Calculated properties

r2SCAN+rVV10 gives CeAcS₃ in No. 62 a net magnetic moment of 0.00 μB/formula unit. r2SCAN+rVV10 gives β-FeSe in No. 129 a total magnetic moment per formula unit of 0.00 μB. r2SCAN gives Co₄Ni in No. 71 a magnetic moment of 8.08 μB/formula unit. r2SCAN gives Ti2Pt6B in Fm-3m (remark: doubtful: two programs disagree under PBEsol; another spin order may be lower) a total moment μ_tot of 2.86 μB per formula unit. r2SCAN predicts that Y₃NiPd in No. 146 has a total spin moment per formula unit of 0.00 μB. r2SCAN+rVV10 predicts that AgHg₂AlS₄ in No. 82 has a net moment per formula unit of 0.00 μB. PBE gives Fe2Ge3 in P-4c2 a magnetic moment of 0.00 μB per formula unit. r2SCAN gives Rb₃Np(PO₄)₂ in No. 12 a total magnetization per formula unit of 4.00 Bohr magnetons. HSE06 predicts that LiCuB₂Se₄ in No. 7 has a net moment of 0.00 μB/formula unit. r2SCAN predicts that Sr₄AlIrO₈ in No. 14 has a total spin moment per formula unit of 2.00 μB. r2SCAN predicts that CsAl₃SnSb₂ in No. 40 has a magnetic moment per formula unit of 0.00 μB. r2SCAN predicts that CsCl-type LaCd in Pm-3m has a magnetic moment of 0.45 μB per formula unit. rVV10 gives CaMnBr₄Cl₂ in No. 5 (remark: another spin order may be lower) a net magnetic moment of 3.00 μB/formula unit. PBEsol predicts that Co₂Pt₂Ni₃ in No. 160 (remark: another spin order may be lower) has a total magnetic moment of 5.91 μB/formula unit. r2SCAN+rVV10 gives K₂AgHgAsSe in No. 164 a total magnetization per formula unit of 0.00 Bohr magnetons. r2SCAN gives GaO in Aea2 a total magnetization per formula unit of 0.00 Bohr magnetons.